half-Heusler HfRhSb / rev-vdW-DF2 / net magnetic moment 0.00 μB/formula unit
VCrP (space group Pnma) / GGA-PBE / total magnetic moment per formula unit 0.00 μB